Formula; Symmetry; Functional; Volumetric mass density [g/cm³]; E_coh per atom [eV/atom]; Electronic DOS g(EF) [per eV per atom]
tetragonal CeIr2ZnSi; P4/nmm; GGA-PBE; 11.57; 5.79; 1.14